DFT results

r2SCAN meta-GGA predicts that La3Zn3Al8 [Immm] has a bare conduction-electron plasma energy E_p of 3.49 eV, a smallest principal value of unscreened ħω_p of 3.16 eV, a lowest bulk plasmon energy of 13.50 eV, a plasmonic FOM (−Re ε/Im ε) at 633 nm of 0.10, a solar absorptivity of the opaque material of 36 % and a visible light transmittance of a 10 nm film of 15 %. r²SCAN+U+rVV10 gives monoclinic Bi₂NiHfO₆ [P2₁/c] an atomic volume of 13.2 A^3/atom.